Calculated properties

We ran DFT (r2SCAN) on RbKNaF3 in Imm2 and found that its conventional cell volume is 226.5 Å³ and its number of atoms in the cell is 12.

We ran DFT-PBEsol on Pt2GeSi in P21/m and found that its volume of the conventional unit cell is 124.7 Å³ and its number of atoms in the cell is 8.

When BaCaHgBi₂ in Cmc2₁ is calculated with SevenNet-l3i5 (machine-learned potential), the unit cell volume (20 atoms) is 712.5 Å³.

When Mg2KGaS4 in I-42m is calculated with PBE0, the cell volume is 374.6 Å³ and the number of atoms in the cell is 16.

When Sc4As3N in Pm-3m is calculated with DFT-PBEsol, the cell volume (Z = 1) is 143.3 Å³.

We ran revTPSS on WAl in Cmmm and found that its unit cell volume is 60.50 Å³ and its number of formula units Z is 2.

When Y₂ScIrAl₃Sn₂ in Amm2 is calculated with DFT-PBEsol, the conventional cell volume is 369.8 Å³ and the number of atoms in the cell is 18.

When Hf₂ZrAlC₄ in Pmmm is calculated with SevenNet-l3i5 (machine-learned potential), the unit cell volume is 98.41 Å³ and the number of formula units Z is 1.

We ran DFT-PBEsol on TlCaF₃ in Pm3̄m and found that its cell volume is 86.85 Å³ and its number of formula units Z is 1.

We ran r²SCAN+SOC on TiPo in P6₃/mmc and found that its unit cell volume is 95.28 Å³, its number of formula units Z is 2 and its volume per atom is 23.82 Å³.

When GdGa₂AlO₆ in R3 is calculated with MACE-MPA-0 (machine-learned potential), the cell volume V (hexagonal axes) is 319.9 Å³ and the number of formula units Z is 3.

When Zr2SSeTe2 in P3m1 is calculated with optB88-vdW, the volume of the unit cell is 165.8 Å³ and the number of formula units Z is 1.